First-principles data

compound, symmetry, method, result
AuCo2Th2, Cmmm, r²SCAN, energy above hull 16 meV/atom; cohesive energy 5.29 eV/atom; states at Fermi level 0.88 per eV per atom; unenhanced Sommerfeld coefficient 10.40 mJ/(mol K²); density 12.85 g/cm³; formation energy with spin-orbit coupling -0.361 eV/atom
AgAlMoPt, F-43m, PBEsol+DMFT, electronic heat capacity coefficient γ 24.468 mJ/(mol K²)
Ir3La2MgSb4, P-4m2, r²SCAN, energy above hull 71 meV/atom; cohesive energy 4.89 eV/atom; states at Fermi level 0.35 per eV per atom; unenhanced Sommerfeld coefficient 8.2 mJ/(mol K²); density 9.99 g/cm³; formation energy with spin-orbit coupling -0.760 eV/atom
B2Co3Hf, P6/mmm, r²SCAN, energy above hull 47 meV/atom; cohesive energy 5.98 eV/atom; states at Fermi level 0.33 per eV per atom; unenhanced Sommerfeld coefficient 4.62 mJ/(mol K²); density 10.4 g/cm³; formation energy with spin-orbit coupling -0.488 eV/atom
NiP3Rh4Sr2, P-4m2, PBEsol+DMFT, electronic heat capacity coefficient γ 26.27 mJ/(mol K²)
NdSe2Tl, R-3m, r2SCAN+rVV10, isochoric heat capacity (50 K) 54.8 J/(mol K); isochoric heat capacity (100 K) 82.8 J/(mol K); isochoric heat capacity (200 K) 94.8 J/(mol K); isochoric heat capacity (298 K) 97.6 J/(mol K); isochoric heat capacity (600 K) 99.2 J/(mol K); isochoric heat capacity (1000 K) 99.6 J/(mol K)
Ruddlesden-Popper Ba2O4Sn, -, "r2SCAN, quasi-harmonic to first order, at constant pressure, with the electrons' part, if any", heat capacity at constant pressure at 300 K by r2SCAN 151.2 J/(mol K)
Hg2Ti, P-3m1, "r2SCAN, harmonic", ratio of the lowest phonon gap's upper edge to its lower (1 if there is no gap) by r2SCAN 1; zero-point energy by r2SCAN 18.7 meV per atom; vibrational entropy at 298 K by r2SCAN 142.8 J/(mol K)